Computed values

With GGA-PBEsol, we obtain for SnPbGe2Si8 [P1] a unit-cell volume (Z = 1) of 273.2 Å³ and a volume per atom of 22.77 Å³. With GGA-PBE, we obtain for KScZr2O6 [Amm2] a unit-cell volume of 288.6 Å³ and a number of atoms in the cell of 20. Calculations on TiSi2O6 [C2] with RPBE yield a unit-cell volume of 269.4 Å³ and a number of formula units Z of 2. Calculations on Sc2Pt12Ge7 [P-6] with r²SCAN yield a unit-cell volume (Z = 1) of 344.6 Å³ and a volume per atom of 16.41 Å³. Calculations on Cu2NiSe3 [Cc] with r²SCAN yield a unit-cell volume of 475.9 Å³ and a number of atoms in the cell of 24. Calculations on Rh3Ir2Cu [P4/mmm] with r²SCAN yield a unit-cell volume of 81.36 Å³ and a number of atoms in the cell of 6. With HISS, we obtain for TaPt2Cu [I4/mmm] a unit-cell volume (8 atoms) of 116.8 Å³ and a volume per atom of 14.60 Å³. Calculations on LiZrPdIn [P-43m] with r²SCAN yield a unit-cell volume (Z = 4) of 281.7 Å³ and a volume per atom of 17.61 Å³. With HSE, we obtain for Ag2HgGeS4 [I-42m] a unit-cell volume of 373.6 Å³ and a number of formula units Z of 2. Calculations on Ir2ZnGe [P4/mmm] with r²SCAN yield a unit-cell volume of 55.40 Å³ and a number of atoms in the cell of 4. With GGA-PBE, we obtain for spinel CdAl2O4 [Fd-3m] a unit-cell volume of 606.5 Å³ and a number of atoms in the cell of 56. With HSE, we obtain for Bi2SeS [R3m] a unit-cell volume (hexagonal axes) of 309.8 Å³, a number of formula units Z of 3 and a volume per atom of 25.82 Å³. With PBE+U, we obtain for Ca2NiAlO5 [Ima2] a unit-cell volume of 430.6 Å³, a number of formula units Z of 4 and a volume per atom of 11.96 Å³. Calculations on MoN [P63/mmc] with PET-OMat-S (machine-learned potential) yield a unit-cell volume of 80.72 Å³, a number of atoms in the cell of 8 and a volume per atom of 10.09 Å³. Calculations on InGaPBi [P3m1] with HSE yield a unit-cell volume of 114.3 Å³ and a number of formula units Z of 1. With r2SCAN+D3, we obtain for RbTiO(PO4) [Pna21] a unit-cell volume of 883.8 Å³, a number of formula units Z of 8 and a volume per atom of 13.81 Å³. With SevenNet-l3i5 (machine-learned potential), we obtain for zinc-blende CdO a unit-cell volume (8 atoms) of 137.1 Å³. Calculations on CH3Cl [Cmc21] with r2SCAN+D3(BJ) yield a unit-cell volume of 228.4 Å³ and a number of atoms in the cell of 20. With GGA-PBE, we obtain for cubic ZrC a unit-cell volume of 104.5 Å³, a number of formula units Z of 4 and a volume per atom of 13.06 Å³. Calculations on Pt2CoGa [I4/mmm] with r²SCAN yield a unit-cell volume of 111.6 Å³ and a number of formula units Z of 2. Calculations on Cu2Ag [I4/mmm] with PET-OMat-S (machine-learned potential) yield a unit-cell volume of 82.99 Å³, a number of formula units Z of 2 and a volume per atom of 13.83 Å³. Calculations on NbTaW7 [Fmm2] with GGA-PBEsol yield a unit-cell volume of 577.4 Å³, a number of atoms in the cell of 36 and a volume per atom of 16.04 Å³. With GGA-PBE, we obtain for Tb2Fe17C [C2/m] a unit-cell volume of 522.0 Å³, a number of formula units Z of 2 and a volume per atom of 13.05 Å³. Calculations on LuFe6Ge6 [P6/mmm] with r²SCAN yield a unit-cell volume (Z = 1) of 182.9 Å³. Calculations on Ca3Y [Cmmm] with GGA-PBEsol yield a unit-cell volume (Z = 2) of 296.9 Å³ and a volume per atom of 37.11 Å³. With HSE, we obtain for Cr8V3O18 [P1] a unit-cell volume of 286.8 Å³ and a number of atoms in the cell of 29. With GGA-PBEsol, we obtain for Ca3BiPAs2 [P-6m2] a unit-cell volume of 245.3 Å³ and a number of formula units Z of 1. With r²SCAN, we obtain for CeTa4O12 [I4/mmm] a unit-cell volume of 465.8 Å³, a number of atoms in the cell of 34 and a volume per atom of 13.70 Å³. Calculations on TiPtGa [P63/mmc] with r²SCAN yield a unit-cell volume (6 atoms) of 91.62 Å³. Calculations on As2Sb2SeTe5 [Pm] with SevenNet-0+D3(BJ) (machine-learned potential) yield a unit-cell volume of 284.9 Å³ and a number of formula units Z of 1. Calculations on Sn3CdSSe3 [R3m] with mBEEF yield a unit-cell volume (hexagonal axes) of 649.5 Å³ and a number of atoms in the cell of 24. Calculations on LaSn2Sb [P4/mmm] with rev-vdW-DF2 yield a unit-cell volume of 110.5 Å³, a number of formula units Z of 1 and a volume per atom of 27.62 Å³.